At the r2SCAN+U level, NiCoPuO$_{6}$ (space group P-31c, #163) shows a site-projected magnetic moment of Ni of 1.68 μB, a site-projected magnetic moment of Co of 0.04 μB, a site-projected magnetic moment of Pu of 1.39 μB and a site-projected magnetic moment of O of -0.07 μB. According to r2SCAN+rVV10, Cs$_{2}$CrNp$_{2}$Se$_{6}$ (space group C2/m, #12) has a site-projected magnetic moment of Cr of 3.06 μB. At the r2SCAN+U level, KSrNpBr$_{6}$ (space group P-31c, #163) shows a site-projected magnetic moment of Np of 3.78 μB. At the r²SCAN level, Ti$_{3}$Fe$_{2}$Zn (space group P4/mmm, #123) shows a site-projected magnetic moment of Fe of 1.66 μB and a site-projected magnetic moment of Zn of -0.03 μB.